Simulation summary

Tm2S3 in P21/m / r²SCAN / conventional cell volume (20 atoms) 442.0 Å³ / volume per atom 22.10 Å³